Calculated properties

At the MACE-MPA-0 (machine-learned potential) level, In2Ga2P3Sb (space group Amm2, No. 38) shows a volume of the unit cell of 412.6 Å³, a number of formula units Z of 2 and a volume per atom of 25.79 Å³.
At the r²SCAN level, Sc5PtIn4 (space group P4/mmm, No. 123) shows a volume of the unit cell of 214.6 Å³ and a number of atoms in the cell of 10.
At the r²SCAN level, La3Pt2Cu4 (space group C2/m) shows a volume of the unit cell of 382.3 Å³ and a number of formula units Z of 2.
According to r²SCAN, HoTi2Al (space group I4/mmm, No. 139) has a volume of the unit cell (32 atoms) of 662.7 Å³.
At the r²SCAN level, RbCsMgCl4 (space group I4mm) shows a volume of the unit cell (14 atoms) of 424.4 Å³.
At the r2SCAN+rVV10 level, Rb8Rh3O8 (space group C2/m, No. 12) shows a volume of the unit cell of 874.8 Å³ and a number of atoms in the cell of 38.
According to rev-vdW-DF2, ScBN2 (space group P3m1, No. 156) has a volume of the unit cell of 41.78 Å³ and a number of atoms in the cell of 4.
According to r²SCAN, NaYbSiO4 (space group Pnma, No. 62) has a volume of the unit cell (28 atoms) of 355.6 Å³ and a volume per atom of 12.70 Å³.
At the r2SCAN+rVV10 level, CsScPd5Te2 (space group P4/mmm, No. 123) shows a volume of the unit cell (Z = 1) of 202.5 Å³ and a volume per atom of 22.50 Å³.
At the MACE-MPA-0 (machine-learned potential) level, CuSnO3 (space group R-3) (remark: not the ground state) shows a volume of the unit cell (hexagonal axes, 30 atoms) of 351.3 Å³.
At the r²SCAN level, HfRhGe (space group F-43m, No. 216) shows a volume of the unit cell of 224.5 Å³, a number of atoms in the cell of 12 and a volume per atom of 18.71 Å³.
According to r2SCAN+D4, K4ICl3 (space group Pm-3m, No. 221) has a volume of the unit cell (8 atoms) of 277.7 Å³.